When Ta4In [C2/m] is calculated with PBEsol, the unit cell volume (Z = 2) is 182.8 Å³.
We ran r2SCAN+U on Sr3MnTc2O9 [C2/c] and found that its cell volume (Z = 4) is 730.8 Å³.